Calculated properties

Crystal	Method	Ideal work of separation [J m⁻²]	Shortest interatomic distance across the interface [angstrom]	Contact potential difference Φ(YSe) − Φ(BaAg5) [eV]
YSe(100) (Fm-3m)/BaAg5(10-10) (P6/mmm) interface	r2SCAN+rVV10	1.14	2.70	-1.48